Simulation summary

[r2SCAN+rVV10] Cd5Cl12Mg (space group C2/m): hole DOS mass m_dh = 19 m_0, N_V (300 K) = 2.2e+21 per cm³, energy separation between the two highest valence bands = 0.00 eV
[r²SCAN] CsTlO2 (space group R-3m), -0.75% biaxial strain in the (0001) plane: unit-cell parameter a = 3.525 angstrom, cell length c = 20.21 angstrom, volumetric mass density = 8.461 g cm⁻³, ⟨d_NN⟩ = 2.507 angstrom, minimum distance from Tl to its nearest neighbors = 2.342 angstrom, longest Tl–neighbour distance in the first coordination sphere = 2.342 angstrom; vs experimental value: unstrained CsTlO2 (α-NaFeO2 type, R-3m): a = 3.39, c = 20.8 Å
[r2SCAN+U] Mn8O48Te8VY7 (space group P-1) (remark: the magnetic order is undecided): largest local moment = 3.37 μ_B, magnetization = 0.03 T, energetic preference for ferromagnetism over the lowest-lying alternative ordering = -2 meV per magnetic atom
[r2SCAN+rVV10] ordered BaSe0.25S0.75 (space group P2/m), T = 600 K: lattice component of thermal conductivity (κ_l) = 1.9 W/mK, isotope-pure lattice thermal conductivity (LTC) = 1.9 W/mK, lattice thermal conductivity including grain-boundary scattering (100 nm grains) = 1.4 W/mK, thermal diffusivity α (lattice only) = 1.5 mm²/s, isochoric heat capacity per unit volume = 1.24 MJ/(m³ K), heat-capacity-weighted anharmonic linewidth-to-frequency ratio in percent = 5.4